crystal & symmetry & functional & result \\
\hline
CuScTe2 & P-421m & MACE-MPA-0 (machine-learned potential) & conventional cell volume (8 atoms) 202.9 Å³; volume per atom 25.36 Å³ \\
W2BaLi2O8 & C2/c & DFT-r2SCAN & conventional cell volume (52 atoms) 861.6 Å³; volume per atom 16.57 Å³ \\
C8H7ClFNO & Cc & r2SCAN+rVV10 & conventional cell volume 782.0 Å³; number of atoms in the cell 76 \\
Ni2Nd2Cl & P63/mmc & DFT-r2SCAN & conventional cell volume (Z = 2) 222.9 Å³ \\
Sn2AuRhLa2 & P21/m & DFT-r2SCAN & conventional cell volume (12 atoms) 295.9 Å³; volume per atom 24.66 Å³ \\
CdSb-type zinc monoarsenide & - & rev-vdW-DF2 & conventional cell volume 315.2 Å³; number of atoms in the cell 16; volume per atom 19.70 Å³ \\
GeTaCSn & P3m1 & PET-OMat-S (machine-learned potential) & conventional cell volume (Z = 2) 152.5 Å³ \\
C6H4BCl3N2Se & C2/m & r2SCAN+D3(BJ)+SOC & conventional cell volume (Z = 4) 964.5 Å³ \\
Pt2TlSe3 & P-3m1 & vdW-DF-cx & conventional cell volume (12 atoms) 271.7 Å³ \\
w-boron arsenide & - & PW91 & conventional cell volume (4 atoms) 55.89 Å³; volume per atom 13.97 Å³ \\
GaIn3AsP3 & Pmm2 & DFT-PBEsol & conventional cell volume 197.4 Å³; number of atoms in the cell 8 \\
GeSi2 & Cm & DFT-PBEsol & conventional cell volume (Z = 8) 503.7 Å³; volume per atom 20.99 Å³ \\
Al4NiRhMo2 & R-3m & DFT (LDA) & conventional cell volume (hexagonal axes) 321.3 Å³; number of formula units Z 3; volume per atom 13.39 Å³ \\
Si5Ge3 & P-43m & PET-OMat-S (machine-learned potential) & conventional cell volume 172.2 Å³; number of atoms in the cell 8 \\
PtHf2N & Cmcm & DFT-r2SCAN & conventional cell volume 239.5 Å³; number of atoms in the cell 16; volume per atom 14.97 Å³ \\
SnFeBa2O6 & P4/mmm & r2SCAN+U & conventional cell volume 133.0 Å³; number of formula units Z 1 \\
HfZrO4 (HZO) & P4/mmm & DFT-PBE & conventional cell volume 66.15 Å³; number of atoms in the cell 6 \\
CuAu-ordered InGaP2 & P-4m2 & GFN1-xTB (tight binding) & conventional cell volume 96.26 Å³; number of formula units Z 1 \\
InY4 & I4/m & DFT-r2SCAN & conventional cell volume (10 atoms) 301.4 Å³; volume per atom 30.14 Å³ \\
orthorhombic lanthanum ferrite & Pnma & AM05 & conventional cell volume 223.8 Å³; number of atoms in the cell 20 \\
Sr2MgWO6 & I4/m & PET-OMAD-S (machine-learned potential) & conventional cell volume 245.5 Å³; number of formula units Z 2 \\
SnSiS4 & P-4m2 & SevenNet-l3i5+D3(BJ) (machine-learned potential) & conventional cell volume 138.6 Å³; number of atoms in the cell 6; volume per atom 23.09 Å³ \\
SrIr2Sb2 & P21/m & DFT-r2SCAN & conventional cell volume 222.9 Å³; number of atoms in the cell 10; volume per atom 22.29 Å³ \\
HgCd3Se4 & Pmm2 & Stillinger-Weber (force field) & conventional cell volume (8 atoms) 222.4 Å³; volume per atom 27.80 Å³ \\